Cu1 Ge1 Nb1 Si1 in No. 129 by r2SCAN -> Nb 4d electron count per atom (filled states) 4.6, band center ε_4d − E_F of occupied Nb states -2.94 eV, Cu 3d electron count per atom (filled states) 9.7, band center ε_3d − E_F of occupied Cu states -4.18 eV, Ge 4s electron count per atom (filled states) 1.3, band center ε_4s − E_F of occupied Ge states -9.56 eV
Al2 In1 N3 in No. 36 by derived from HSE06 and from an estimate of the branch point (r²SCAN) -> shifted charge neutrality level (CNL) relative to the CBM -0.77 eV
ordered In0.75Ga0.25N in No. 8, point defect V_Ga by r²SCAN with HSE06 band edges -> (+/3+) thermodynamic transition level above the valence band edge 0.58 eV, (+/3+) thermodynamic transition level below the conduction band edge 0.43 eV, (0/+) thermodynamic transition level above the valence band edge 1.00 eV, (0/+) thermodynamic transition level below the conduction band edge 0.01 eV
O2 Sm2 Te1 in No. 139, neutral point defect V_O by r2SCAN (remark: 4f moments left out) -> net magnetic moment of the vacancy supercell relative to the pristine supercell 0.00 μ_B
N4 Si3, C hopping between interstitial positions, β-phase, q = -2 by r2SCAN (remark: this method missed its lab check) -> migration energy E_m parallel to [0 0 1] 1.68 eV
Ge1 Mn1 Mo1 in No. 139 by r2SCAN -> magnetic moment 0.0 Bohr magnetons per atom
Ir5 Sr2 Zn12 in No. 166 by r2SCAN -> average partial charge on strontium by Bader partitioning 1.34 e, average partial charge on iridium by Bader partitioning -0.82 e, average partial charge on zinc by Bader partitioning 0.12 e
Ge1 Na4 O4 in No. 2 by r2SCAN -> convex hull distance ΔE_hull 0.0 meV per atom, cohesive energy per atom 4.05 eV/atom, volumetric mass density 3.14 g cm⁻³
Ti6ZnBi2 in P-62m by r2SCAN -> theoretical energy band gap 0.0 eV
Hg2 Nb1 V5 in No. 115 by r2SCAN -> volumetric mass density 9.62 g cm⁻³, energy above the lowest-energy combination of other phases 148 meV per atom, cohesive energy per atom 3.72 eV/atom, total DOS at the Fermi energy 0.74 per eV per atom
Ag1 Cs3 F8 Rb4 in No. 12 by r2SCAN -> NN Ag–F separation 2.49 angstrom, NN Rb–F separation 2.65 angstrom, NN Cs–F separation 2.90 angstrom
Ba2Sr2Cu in P4/mmm, Au substituting for Cu, 12.5% Au by PBEsol -> near-Fermi-level density of states (DOS, window half-width ≈ 0.4 eV) 1.085 states/eV per atom
In1 La1 Pt2 in No. 166 by r2SCAN -> V_zz at the La nucleus -9.11 ×10²¹ V/m², lanthanum electric field gradient (EFG) asymmetry parameter 0.00, La NQCC (absolute value) 45.4 MHz, La NQR frequency ν_NQR (highest line) 9.73 MHz, V_zz at the In nucleus 18.9 ×10²¹ V/m², indium electric field gradient (EFG) asymmetry parameter 0.00
Li1 Mg3 Sb3 in No. 11 by r²SCAN+rVV10 -> V/N 26 Å^3/atom
InGaS3 in Cmc21, +2.4% biaxial strain in the (010) plane, other dimensions held by r²SCAN+D3(BJ) -> conduction-band effective mass 0.23 m_e
Na2 O2 Pb1 in No. 60 by r2SCAN -> ratio of bulk to shear moduli (K/G) 2.14, longitudinal acoustic velocity 3.15 km/s, transverse acoustic velocity 1.69 km/s, mean sound speed 1.89 km/s, Debye characteristic temperature 217 K, κ_ph,min 0.54 W m-1 K-1